Simulation summary

LaY3I6 [Cm]
functional: r2SCAN+rVV10
unit cell volume (20 atoms): 756.8 Å³
volume per atom: 37.84 Å³

tetragonal YGe2 [No. 139]
functional: PET-OMAD-S (machine-learned potential)
cell volume V (6 atoms): 131.6 Å³
volume per atom: 21.94 Å³